DFT results

compound, space group, case, theory, remark, result
tetragonal Pb4CdS5, "I4/m, tetragonal", -, HISS, -, theoretical smallest direct gap 1.687 eV
tetragonal MgPbP2, "I-42d, tetragonal", +1.6% uniaxial strain parallel to [001], HSE, -, theoretical smallest direct gap 1.122 eV; mh* (harmonic average over directions) 0.239 m_e; median of the energy distribution of optical transitions 4.094 eV; strain-induced change in total energy 0.975 meV per atom; stress along the uniaxial loading direction (positive for tension) 0.771 GPa
tetragonal Pb3SnSeTe3, "P4/mmm, tetragonal", (001) plane strained biaxially by +3%, SCAN, doubtful: the gap is so narrow that the bands may be crossed or inverted, theoretical smallest direct gap 0.109 eV
tetragonal ordered Mg0.5Cd0.25Zn0.25Se, "P-4m2, tetragonal", -, TASK, -, theoretical smallest direct gap 3.325 eV
orthorhombic Cu2CdHfSe2Te2, "Fmm2, orthorhombic", (001) plane strained biaxially by -0.5%, HSE, -, theoretical smallest direct gap 1.701 eV
triclinic PdSe6Br2, "P-1, triclinic", -, HSE, -, theoretical smallest direct gap 1.619 eV
orthorhombic ordered Sc0.5In0.5N, "Pmmn, orthorhombic", -, r²SCAN, -, theoretical smallest direct gap 2.385 eV
rhombohedral IrPt2AgO6, "R3, rhombohedral", -, MN12-SX, -, theoretical smallest direct gap 0.956 eV
monoclinic ordered MoS0.5SeTe0.5, "Cm, monoclinic", "2D slab, 1-layer", HISS, -, theoretical smallest direct gap 1.957 eV
monoclinic TiSn2PtS8, "Cm, monoclinic", at 1 GPa, HSE, -, theoretical smallest direct gap 1.058 eV
monoclinic ordered Rb1.5Na0.5AuBi, "Pm, monoclinic", -, HSE, -, theoretical smallest direct gap 1.173 eV
tetragonal Ba4Zr3S10, "I4/mmm, tetragonal", -1.5% uniaxial strain parallel to [110], PBE0, -, theoretical smallest direct gap 2.148 eV; strain-induced change in total energy 1.654 meV per atom; stress along the uniaxial loading direction (positive for tension) -1.348 GPa